{"formula": "HfTi2VO8", "sg": "Immm", "xc": "SevenNet-l3i5 (machine-learned potential)", "conventional cell volume [Å³]": 266.5, "number of atoms in the cell": 24}
{"formula": "trigonal In₃GaAl₂Sb₆", "sg": "P3m1, No. 156", "xc": "PBEsol", "unit cell volume [Å³]": 381.9, "number of atoms in the cell": 12, "volume per atom [Å³]": 31.83}
{"formula": "chalcopyrite CuBSe₂", "xc": "HSE06", "conventional cell volume (Z = 4) [Å³]": 271.3, "volume per atom [Å³]": 16.96}
{"formula": "triclinic CdSn₃O₇", "sg": "P1̄, No. 2", "xc": "HSE06", "cell volume [Å³]": 274.8, "number of formula units Z": 2}
{"formula": "cubic YPo", "sg": "Fm3̄m, No. 225", "xc": "r2SCAN", "volume of the conventional unit cell (Z = 4) [Å³]": 254.4}
{"formula": "trigonal Be₄Al₄C₅", "sg": "P3̄m1, No. 164", "xc": "r2SCAN", "cell volume [Å³]": 121.3, "number of atoms in the cell": 13, "volume per atom [Å³]": 9.330}
{"formula": "In2UTe3", "sg": "C2/m", "xc": "r2SCAN+rVV10", "unit cell volume [Å³]": 814.8, "number of atoms in the cell": 24, "volume per atom [Å³]": 33.95}
{"formula": "hexagonal Hf₄InSnN₂", "sg": "P6̄m2, No. 187", "xc": "PET-OMat-S (machine-learned potential)", "unit cell volume (Z = 1) [Å³]": 135.0}
{"formula": "WTeMo2O12", "sg": "Cm", "xc": "PET-OMAD-S (machine-learned potential)", "volume of the conventional unit cell (Z = 2) [Å³]": 454.7}
{"formula": "rhombohedral ZnHfO₃", "sg": "R3c, No. 161", "xc": "PBEsol", "unit cell volume (hexagonal axes, 30 atoms) [Å³]": 344.1}
{"formula": "monoclinic KAuCdSe₂", "sg": "P2/c, No. 13", "xc": "r2SCAN", "unit cell volume [Å³]": 288.7, "number of formula units Z": 2}
{"formula": "orthorhombic GdRuOs", "sg": "Imma, No. 74", "xc": "r2SCAN", "volume of the conventional unit cell [Å³]": 217.3, "number of formula units Z": 4}